ZrGeF6 (Cmme) by r2SCAN+rVV10 shifted to the HSE06 gap -> photon energy at which the direct absorption coefficient reaches 1 μm⁻¹ 6.15 eV, calculated absorption onset energy minus bandgap 0.22 eV, photon energy at which the direct absorption coefficient reaches 10 μm⁻¹ 6.85 eV, α at 589 nm (direct transitions only) 0.00 per μm, η_max of an ideal 0.5 μm thick solar cell (direct transitions only) 0.0 %